Simulation summary

## LiBa3Ru2O9 in No. 63
r²SCAN results
AFM–PM transition temperature T_N: 195 K
magnetic transition temperature from mean-field theory (MFT): 323 K
magnon band width: 105 meV
slowest spin-wave velocity v_sw: 13 km s⁻¹

## film of rock-salt NbN (100) on BaO (100)
r2SCAN+rVV10 results
remark: this method failed a lab check: work of separation
work of separation (WoS): 0.731 J/m²

## Tl2InTaCl8 in P2/m
r2SCAN+rVV10 results
formation energy: -1.3 eV/atom

## ZnPb3S4 in C2/m
r²SCAN results
remark: doubtful: it relaxed to a cell whose proportions differ from the given one's by over 8%
wavenumber of the lowest-lying optical phonon at the Brillouin zone centre (negative if imaginary): -60.28 cm⁻¹
orientationally averaged electronic relative permittivity ε_r,∞: 9.657
isotropically averaged refractive index n(λ → ∞): 3.107

## Ca8AsP3I4 in R-3m, P vacancy
r2SCAN+rVV10 with HSE06 band edges results
remark: further charges may be stable
(+1/+2) thermodynamic transition level above the valence band edge: 0.95 eV
(+1/+2) thermodynamic transition level below the conduction band edge: 1.32 eV

## ordered ZnSnSb0.5As1.5 in No. 5, mobile electrons
HSE06 with spin–orbit coupling results
(PF/τ)_max (300 K, abs(S) ≥ 100 μV/K): 0.76 ×10¹⁰ W/(m K² s)
(PF/τ)_max (600 K, abs(S) ≥ 100 μV/K): 13 ×10¹⁰ W/(m K² s)

## Rb6PtTe2(101) surface in No. 71, slab: large
the study of adsorption in HSE06 (starting from r2SCAN+rVV10's structures) results
HSE06-calculated hydrogen adsorption energy ΔE_H: -0.27 eV

## ScCo4Au in No. 216
PBEsol+DMFT results
largest paramagnetic-state d-shell local moment at long times: 0.816 μ_B
largest instantaneous d-shell magnetic moment: 1.587 μ_B
quasiparticle mass renormalisation: 2.435

## Ti2CuAu2 in No. 12
r²SCAN results
Fermi-level density of states: 0.51 per eV per atom

## FePtPdCu in No. 216
GGA-PBEsol results
formation energy: -0.1 eV/atom

## Li8Nb2O9 in No. 2
r²SCAN results
elastic tensor component C45: -2.3 GPa
elastic tensor component C46: 0.3 GPa
elastic tensor component C56: 1.5 GPa

## CaGa2O(BO3)2 in No. 155
r²SCAN results
average volume per atom: 14 A^3/atom

## LiTl3Mn2Cl9 in No. 164
r²SCAN results
Curie point T_c: 270 K
magnetic transition temperature from mean-field theory (MFT): 493 K
paramagnetic Curie–Weiss temperature: 493 K
magnon band width: 99 meV

## Ti4Zn in No. 139, +1.2% biaxial strain in the (100) plane
HSE results
wavenumber of the lowest-lying optical phonon at the Brillouin zone centre (negative if imaginary): 148.4 cm⁻¹

## Co2MnS4 in No. 227
r²SCAN results
remark: without LO-TO splitting
highest Γ-point phonon frequency: 399 cm⁻¹

## Ag2NiAlF7 weberite
r2SCAN+U results
VB1–VB2 splitting in the spin channel of the VBM: 0.00 eV